First-principles data

Q: What does LDA give for Ag₂ZnSnS₂Se₂ [Fmm2, orthorhombic]?
A: The unit cell volume is 743.0 Å³ and the number of atoms in the cell is 32.

Task: estimate the PBEsol result for Hf2TiCN2 [Imm2].
Answer: unit cell volume 132.5 Å³ and number of formula units Z 2

Task: estimate the PBE result for La2LuInO6 [R3].
Answer: unit cell volume (hexagonal axes) 469.8 Å³ and number of formula units Z 3

Task: estimate the rev-vdW-DF2 result for Ni3Zn3Al [R-3m].
Answer: unit cell volume (hexagonal axes) 276.7 Å³ and number of atoms in the cell 21

Task: estimate the PBEsol result for TaInO₂ [R-3m, rhombohedral].
Answer: unit cell volume (hexagonal axes, 12 atoms) 172.2 Å³

Task: estimate the r2SCAN+rVV10 result for CdBe₄S₃Se₂ [R3m, rhombohedral].
Answer: unit cell volume (hexagonal axes, Z = 3) 520.0 Å³

Task: estimate the PET-OMat-S (machine-learned potential) result for Ag₂PtI₃Br [Amm2, orthorhombic].
Answer: unit cell volume 459.7 Å³ and number of formula units Z 2

Task: estimate the r2SCAN+rVV10 result for SrAu₂GeSe₂S₂ [C2, monoclinic].
Answer: unit cell volume 402.6 Å³, number of atoms in the cell 16 and volume per atom 25.16 Å³